Calculated properties

Crystal; Symmetry; Theory; Result
AuC6F5; Cmcm; r²SCAN+D3(BJ); unit cell volume (48 atoms) 612.2 Å³
In4Sn3O12; P-1; DFT-r2SCAN; cell volume (19 atoms) 231.8 Å³
Na9Li3BiNb3O16; R3m; DFT-r2SCAN; volume of the unit cell (hexagonal axes, Z = 3) 1129 Å³
VCr3; Fm-3m; DFT-r2SCAN; "cell volume 205.1 Å³; number of formula units Z 4"
SnSTe; P3m1; PBE+D3(BJ); "conventional cell volume 156.4 Å³; number of atoms in the cell 6"
NaAlV2O7; P21/c; DFT-r2SCAN; volume of the unit cell (44 atoms) 601.0 Å³
InAl4P4As; R3m; DFT-HSE06; unit cell volume (hexagonal axes, 30 atoms) 657.3 Å³
Cs2PbCl2Br2; I4/mmm; BEEF-vdW; "conventional cell volume 617.9 Å³; number of atoms in the cell 14"
RbWP2F; P4/mmm; DFT-r2SCAN; cell volume V (Z = 1) 100.7 Å³
Na3MoO4Cl; P4/nmm; vdW-DF-cx; "conventional cell volume (18 atoms) 304.6 Å³; volume per atom 16.92 Å³"
Lu2Ge2O7; P43212; DFT-PBEsol; "cell volume V 551.4 Å³; number of atoms in the cell 44"
AuAgBr6; R-3; PET-MAD-S 1.6 (machine-learned potential); "unit cell volume (hexagonal axes) 690.6 Å³; number of atoms in the cell 24"